Calculated properties

## Al3NP2 (P3m1)
r²SCAN results
lattice constant a: 3.634 Å
lattice constant c: 17.65 Å

## Ca2BiH (P4/nmm)
r²SCAN results
rms displacement along one axis at 298 K (Ca): 0.107 Å
rms displacement along one axis at 298 K (Bi): 0.096 Å
rms displacement along one axis at 298 K (H): 0.162 Å

## ZnRh2Se4 (Fd-3m), Al on Zn's site
r2SCAN with HSE06 band edges results
zero phonon line (hole capture at charge 0): 1.11 eV
relaxation energy (hole capture at charge 0): 0.04 eV
emission peak if radiative (hole capture at charge 0): 1.07 eV
emission width at 300 K (hole capture at charge 0): 0.11 eV

## Ag2HgSiS4 (Pmn21), mercury-on-silver antisite defect (HgAg), in the growth limit that most favours this defect
r2SCAN with HSE06 band edges results
formation energy with Fermi level in mid gap: 0.21 eV

## BaZnO2 (Pnma)
r²SCAN results
hole mass (along b): 3.1 m_e
hole mass (along a): 3.1 m_e
hole mass (along c): 4.5 m_e

## SnBi (P4/nmm)
r2SCAN+rVV10 results
width of hyperbolic range: 0.00 eV
mean interband ε2 from 800 to 2500 nm: 29

## zircon-type HfSiO4, chlorine at the oxygen position (ClO)
r2SCAN with HSE06 band edges results
zero phonon line (hole capture at charge -1): 4.76 eV
relaxation energy (hole capture at charge -1): 1.69 eV
mean phonon energy (hole capture at charge -1): 82 meV
lower bound on the Huang Rhys factor (hole capture at charge -1): 20.5
classical barrier to nonradiative capture (hole capture at charge -1): 1.40 eV
emission peak if radiative (hole capture at charge -1): 3.07 eV

## Cs3SbS3 (P213)
r2SCAN and r2SCAN+rVV10 results
highest polar longitudinal frequency: 342 cm-1